First-principles data

crystal, case, functional, (-/2-) CTL above the VBM [eV], (-/2-) CTL below the CBM [eV], (2-/3-) CTL above the VBM [eV]
M'-type YTaO4, Ta-on-Y antisite, r2SCAN with HSE06 band edges, 5.09, 0.59, 5.53